Simulation summary

formula	space group	functional	result
YRuPd2Ga4	R-3m	r2SCAN	energy above the ground-state hull 82 meV per atom; cohesion energy 4.36 eV per atom; D(E$_{F}$) 0.43 per eV per atom; unenhanced Sommerfeld coefficient γ 8.08 mJ/(mol K²); density ρ 8.45 g/cm³
NiCu8Zn3	Pm	r2SCAN	energy above the ground-state hull 33 meV per atom; cohesion energy 3.41 eV per atom; D(E$_{F}$) 0.31 per eV per atom; unenhanced Sommerfeld coefficient γ 8.6 mJ/(mol K²); density ρ 8.93 g/cm³
ZnRh$_{2}$La$_{2}$	P4/mbm	r2SCAN	energy above the ground-state hull 113 meV per atom; cohesion energy 4.68 eV per atom; D(E$_{F}$) 0.63 per eV per atom; unenhanced Sommerfeld coefficient γ 7.45 mJ/(mol K²); density ρ 8.23 g/cm³
Ta2Ru5AlB2	P4/mbm	r2SCAN	energy above the ground-state hull 0.0 meV per atom; cohesion energy 6.99 eV per atom; D(E$_{F}$) 0.38 per eV per atom; unenhanced Sommerfeld coefficient γ 8.9 mJ/(mol K²); density ρ 11.98 g/cm³; ΔE$_{f}$ with SOC -0.656 eV per atom